Calculated properties

NaPrTe2 [Fd-3m] by r2SCAN+rVV10 → formation energy -1.58 eV/atom
BaFe2Se3 [Pnma] by HSE06 → formation energy -1.17 eV/atom